Calculated properties

Q: What does r2SCAN+rVV10 give for MoTe2 (molybdenum(IV) telluride) (No. 187)?
A: The χ (monolayer) is 3.89 eV, the monolayer thickness t (top to bottom atomic plane) is 3.59 angstrom, the strain ε of the layer when freed from the bulk is 0.0 %, the interlayer spacing in the crystal is 7.83 angstrom and the shortest interlayer contact distance d_min is 4.24 angstrom.